Crystal & Symmetry & Case & Functional & Result \\
\hline
hexagonal LiBaSb & P6$_{3}$/mmc & - & HSE06 with spin–orbit coupling & undoped conductivity over relaxation time (a, 600 K) 0.00028 ×10¹⁸ per Ω m s; undoped conductivity over relaxation time (a, 900 K) 0.015 ×10¹⁸ per Ω m s; undoped conductivity over relaxation time (c, 600 K) 0.00020 ×10¹⁸ per Ω m s; undoped conductivity over relaxation time (c, 900 K) 0.011 ×10¹⁸ per Ω m s \\
PtAu6Zn10 & P-31m & - & r²SCAN & mean Bader charge (Pt) -0.77 e; mean Bader charge (Au) -0.77 e; mean Bader charge (Zn) 0.54 e \\
rhombohedral MnCo$_{2}$NiGa$_{4}$ & R-3m & - & r2SCAN with spin–orbit coupling & orbital moments (spins along c, Co) 0.050 μB; orbital moments (spins along c, Ni) 0.013 μB; orbital moments (spins along a, Co) 0.053 μB; orbital moments (spins along a, Ni) 0.013 μB \\
rhombohedral B$_{4}$N$_{2}$PAs & R3m & +1.6% uniaxial strain along [11-20] & GFN1-xTB (tight binding) & theoretical smallest direct gap 0.192 eV \\
tetragonal CaLa$_{2}$Au & P4mm & - & r²SCAN & states at Fermi level with spin-orbit coupling 0.90 per eV per atom \\
orthorhombic Ru$_{4}$IrPtNi$_{2}$Al$_{8}$ & Fmm2 & - & LAK & reflectance at 589 nm 49.66 %; refractive index at 589 nm 2.661; extinction coefficient at 589 nm 2.783; refractive index at 193 nm 2.318; extinction coefficient at 193 nm 1.573 \\
tetragonal SmSbTe & P4/nmm & (1 0 1) facet, Te termination above Sb & r2SCAN+rVV10 & surface energy 0.8 J/m2 \\
tetragonal Ag$_{6}$SiO$_{4}$(SO$_{4}$) & I4$_{1}$/amd & - & r²SCAN & theoretical band gap 0.1 eV \\
monoclinic Fe$_{2}$Pt$_{2}$Pd$_{5}$ & C2/m & spins alternating (010) planes & GGA-PBEsol & net magnetic moment 0.0 μB/atom \\
orthorhombic Sr$_{3}$Si$_{2}$SnGe & Imm2 & - & GGA-PBEsol & volume 27 Å³/atom \\
cubic Y$_{3}$Tl & Pm-3m & - & HSE & volume 29 Å³/atom \\
rhombohedral Cs$_{2}$U$_{3}$OsO$_{12}$ & R-3m & - & r²SCAN & states at the Fermi level per eV per atom of its element (U 6d) 0.002; states at the Fermi level per eV per atom of its element (U 5f) 3.06; states at the Fermi level per eV per atom of its element (Os 5d) 0.016; states at the Fermi level per eV per atom of its element (O 2p) 0.002 \\
orthorhombic ScRu$_{2}$SiC & Cmcm & - & r²SCAN & quadrupole coupling size (Ru) 99.4 MHz; highest NQR line (Ru) 28.9 MHz; field gradient Vzz (Si) 2.42 ×10²¹ V/m²; field gradient's asymmetry (Si) 0.76; field gradient Vzz (C) -2.96 ×10²¹ V/m²; field gradient's asymmetry (C) 0.33 \\
monoclinic HgReO$_{4}$Cl & C2/m & - & r2SCAN+rVV10 & mean Bader charge (Hg) 1.13 e; mean Bader charge (Re) 2.96 e; mean Bader charge (O) -0.92 e; mean Bader charge (Cl) -0.43 e \\
tetragonal GaAs & P4$_{2}$/mnm & +3.6% biaxial strain in the (001) plane, other dimensions held & LDA & lowest optical phonon at the zone centre (negative if imaginary) 35.55 cm⁻¹ \\
rhombohedral NaNi$_{3}$(CO$_{3}$)$_{4}$ & R32 & - & r2SCAN+U & formation energy -1.5 eV/atom \\